Task: estimate the r2SCAN+rVV10 result for Pb3S2Cl2 [C2/m, no. 12].
Answer: first-neighbor distance r(Pb–S) 2.75 Å and first-neighbor distance r(Pb–Cl) 2.89 Å

Task: estimate the r2SCAN with HSE06 band edges result for substitutional Eu on the Sr site (EuSr) in alpha-NaFeO2-type SrHfN2.
Answer: emission FWHM at 300 K for hole capture in charge state 0 0.32 eV

Task: estimate the r2SCAN result for the (01-18) face of Tm3MgIr4 [R-3m, no. 166].
Answer: surface formation energy 1.82 J/m^2

Task: estimate the r2SCAN with HSE06 band edges result for Mn on Al's site in SrAl2S4 [Fddd] (site 32h at 0.08 0.3 0.25) (remark: further charges may be stable).
Answer: PL FWHM (300 K, electron capture, initial charge 0) 0.47 eV

Q: What does HSE06 give for interstitial Ag (Ag_i) in Si (elemental silicon)?
A: The E(+1/0) - E_VBM is 1.12 eV and the E_CBM - E(+1/0) is 0.03 eV.

Task: estimate the r2SCAN with HSE06 band edges result for the Na self-interstitial (Na_i) in RbNa2BO3 [Pmmn, no. 59].
Answer: E(+1/0) - E_VBM 4.70 eV and E_CBM - E(+1/0) 0.15 eV

Q: What does r2SCAN give for BaAuSi [P2_13, no. 198] (remark: metallic, and in good metals electrons carry most of the heat)?
A: The K/G is 2.45, the longitudinal sound velocity is 3.58 km/s, the transverse acoustic velocity is 1.84 km/s, the average speed of sound is 2.06 km/s, the Debye temp. is 206 K and the minimum lattice thermal conductivity is 0.45 W/mK.

Q: What does r2SCAN give for CoPSe (cobalt phosphoselenide) [P2_13, no. 198]?
A: The heat of formation is -0.45 eV per atom.